Computed values

Within HISS+SOC, RbKGaF$_5$ (space group Pmmm) is found to have a calculated band gap of 9.13 eV.
YC (space group P$\bar{6}$m2) was studied in r2SCAN, where its calculated band gap equals 0.00 eV.